DFT results

r2SCAN gives the (20-21) surface of ReOs3 (P63/mmc) a surface energy of 3.81 J/m².
SevenNet-l3i5 (machine-learned potential) gives Co₂Pd₆Ni (001) (Fmmm, No. 69) (11.4 Å thin film) a surface energy of 1.63 J/m².
PBEsol predicts that NaAuO₂ (100) (Cmcm, No. 63) (5.4 Å thin film) has a surface energy of 0.25 J/m².
r²SCAN+rVV10 predicts that the (110) surface of CuAt (F-43m) has a surface energy of 0.17 J/m².
HSE06 gives PuOsB₄ (010) (Cmmm, No. 65) (9.4 Å thin film) (remark: not the ground state; doubtful: it includes the strain energy of another functional's geometry) a surface energy of 2.75 J/m².
r2SCAN predicts that Rb₃CuTiS₄ (010) (C222₁, No. 20) (remark: perhaps lowered by a distortion) has a surface energy of 0.21 J/m².
r²SCAN+SOC predicts that Pd₅Sn (110) (Cmme, No. 67) (9.1 Å thin film) (remark: doubtful: it includes the strain energy of another functional's geometry) has a surface energy of 1.34 J/m².
r2SCAN predicts that Ti₆N₅ (131) (C2/m, No. 12) (terminated by Ti₆N₅ over Ti₆N₅) has a surface energy of 1.64 J/m².
r2SCAN predicts that the (11-20) surface of Fe5Sn (P-3m1) has a surface energy of 1.78 J/m².
r²SCAN+rVV10 predicts that the (331) surface of Eu2RuH6 (Fm-3m) has a surface energy of 0.90 J/m².
r²SCAN+U predicts that a (001) slab of wilhelmkleinite (ZnFe₂(AsO₄)₂(OH)₂) (terminated by O over a half-occupied layer of Fe₂O₂ and AsO) has a surface energy of 0.63 J/m².
r2SCAN gives MgZnSe₂ (011̄3) (P3m1, No. 156) a surface energy of 0.47 J/m².
r2SCAN predicts that L12 VIr₃ (111) has a surface energy of 2.75 J/m².
r²SCAN+rVV10 gives Ag₂HgSnTe₄ (101) (I4̄2m, No. 121) (remark: perhaps lowered by a distortion) a surface energy of 0.36 J/m².
HSE06 predicts that Pb₅Se₂Te₃ (100) (Immm, No. 71) (6.7 Å thin film) (remark: doubtful: the cells may differ in a second way, such as a distortion that only some of them made, so their differences needn't come from the stated change) has a surface energy of 0.39 J/m².
SevenNet-l3i5 (machine-learned potential) predicts that the (100) surface of Ba2CuN2 (I4/mmm) (6.0 Å film) has a surface energy of 0.68 J/m².
r2SCAN gives the (1-11) surface of Bi(N3)3 (P-1) a surface energy of 0.20 J/m².
r2SCAN gives Zn₄SbTe₂I (101) (I4̄2m, No. 121) a surface energy of 0.29 J/m².
r²SCAN+rVV10 gives the (010) surface of Y3Sc7 (C2/m) (4.7 Å film) a surface energy of 1.18 J/m².
r2SCAN gives the (010) surface of La2MgPtO6 (P21/c) (ending in 2 O over La) a surface energy of 1.61 J/m².
r²SCAN+rVV10 predicts that In₃Te₄ (101̄1) (R3̄m, No. 166) (terminated by a half-occupied layer of In over Te, Te, In and In) has a surface energy of 0.45 J/m².
r2SCAN gives RuCu₂Ga₇ (102) (P4/mnc, No. 128) a surface energy of 1.06 J/m².
r2SCAN predicts that the (201) surface of Hf3N4 (C2/m) (ending in N over Hf) has a surface energy of 1.22 J/m².
r2SCAN gives CeFe₄Al₈ (111) (I4/mmm, No. 139) a surface energy of 1.73 J/m².
r2SCAN gives SrCu₂Si (101̄4) (R3̄m, No. 166) (terminated by Cu over SrSi) a surface energy of 0.98 J/m².
r2SCAN gives ZnGa₅Al₆Nb₃O₂₄ (403̄) (Cm, No. 8) (remark: may be polar) a surface energy of 1.23 J/m².
r2SCAN predicts that L21 Co₂MnGe (110) (terminated by Co₂MnGe over Co₂MnGe) has a surface energy of 2.06 J/m².
r2SCAN predicts that the (011) surface of Zr3SiC (Cmcm) (ending in 2 Zr over Zr) has a surface energy of 1.97 J/m².
r²SCAN+U predicts that LiFeP₂O₇ (010) (Aem2, No. 39) has a surface energy of 0.46 J/m².
r²SCAN+rVV10 gives the (001) surface of CrSI (Pmmn) a surface energy of 0.13 J/m².
r2SCAN predicts that Ti₂Ta₃W (21̄1) (P1̄, No. 2) has a surface energy of 2.50 J/m².
r2SCAN predicts that the (010) surface of TiCo3Al2 (Cmmm) (18.3 Å film) has a surface energy of 2.45 J/m².